OFR2 predicts that Ta$_{2}$Pd$_{9}$Au [P4/mmm, no. 123] has a near-Fermi-level density of states (DOS, window half-width ≈ 0.4 eV) of 0.305 states/eV per atom.
DFT-r2SCAN gives Sc$_{2}$BiGaO [P4/mmm, no. 123] a near-Fermi-level density of states (DOS, window half-width ≈ 0.4 eV) of 0.636 states/eV per atom and a highest Gamma-point phonon wavenumber of the calculated cell of 462.7 cm⁻¹.
BEEF-vdW gives La$_{3}$PSe$_{2}$ [C2/m, no. 12] a near-Fermi-level density of states (DOS, window half-width ≈ 0.4 eV) of 0.551 states/eV per atom.
DFT (LDA) predicts that Cs$_{2}$PbClI$_{5}$ [I4mm, no. 107] has a near-Fermi-level density of states (DOS, window half-width ≈ 0.4 eV) of 0.596 states/eV per atom and a highest Gamma-point phonon wavenumber of the calculated cell of 215.1 cm⁻¹.
DFT (LDA) predicts that cobalt at the tantalum position in 211 MAX phase Ta$_{2}$AlC (substituted fraction x = 1/16) has a near-Fermi-level density of states (DOS, window half-width ≈ 0.4 eV) of 0.393 states/eV per atom.
DFT-HSE06 gives a neutral vacancy on the calcium sublattice in Ca$_{2}$RhIn$_{8}$ [P4/mmm, no. 123] (33 atoms/cell) a near-Fermi-level density of states (DOS, window half-width ≈ 0.4 eV) of 0.347 states/eV per atom.
vdW-DF-cx predicts that MgCd$_{3}$B$_{8}$ [P6/mmm, no. 191] has a near-Fermi-level density of states (DOS, window half-width ≈ 0.4 eV) of 0.223 states/eV per atom.
WC predicts that antimony at the phosphorus position (next to 3 Mo and 3 W) in TaW$_{2}$MoP$_{4}$ [P3m1, no. 156] (substituted fraction x = 1/16) has a near-Fermi-level density of states (DOS, window half-width ≈ 0.4 eV) of 0.427 states/eV per atom.
DFT-HSE06 gives a neutral vacancy on the platinum sublattice (site 2 of 3) in Mg$_{3}$RhPt$_{2}$ [P-3m1, no. 164] (48 atoms/cell) a near-Fermi-level density of states (DOS, window half-width ≈ 0.4 eV) of 0.193 states/eV per atom.
DFT-PBEsol gives Ni substituting for Mg in Mg2Sc6O [Fm-3m] (1 in 8) a near-Fermi-level density of states (DOS, window half-width ≈ 0.4 eV) of 1.158 states/eV per atom.
r2SCAN+SOC gives tantalum at the molybdenum position in Cr3Si-type trimolybdenum silicide (substituted fraction x = 1/24) a near-Fermi-level density of states (DOS, window half-width ≈ 0.4 eV) of 0.455 states/eV per atom.
DFT-r2SCAN predicts that a neutral germanium monovacancy (VGe) in Mn$_{2}$YGe$_{2}$ [I4/mmm, No. 139] (calculated in a cell of 25 atoms) has a near-Fermi-level density of states (DOS, window half-width ≈ 0.4 eV) of 0.503 states/eV per atom, a spin polarisation in the vicinity of the Fermi level of -31.52 %, a net magnetic moment of the simulation cell (spin only) of 39.27 μB and a highest spin moment of any atom of 3.989 μB.